Simulation summary

KMoTe2 (P-1) was studied in r²SCAN+rVV10, where its unit cell volume (Z = 4) equals 431.5 Å³ and its volume per atom equals 26.97 Å³. Within GGA-PBEsol, orthorhombic CdMg2Se2Te (Cmc2_1) is found to have a volume of the conventional unit cell (24 atoms) of 691.6 Å³. monoclinic CuPdTi2 (Pm) was studied in GGA-PBEsol, where its conventional cell volume (Z = 1) equals 57.77 Å³. Within SCAN, trigonal Cs2HfF6 (cesium hexafluorohafnate) (P-3m1) is found to have a cell volume (Z = 1) of 172.5 Å³. Within GGA-PBE, bcc gold is found to have a unit-cell volume of 35.90 Å³ and a number of atoms in the cell of 2. tetragonal HfSiO4 (hafnium orthosilicate) (I4_1/amd) was studied in GGA-PBEsol, where its unit-cell volume (Z = 4) equals 256.6 Å³. BaCuGaSn2 (I4mm) was studied in optB86b-vdW, where its unit cell volume (Z = 2) equals 246.5 Å³. orthorhombic LaAg3In2 (Cmmm) was studied in PET-MAD-S 1.6 (machine-learned potential), where its unit cell volume (Z = 2) equals 267.0 Å³ and its volume per atom equals 22.25 Å³.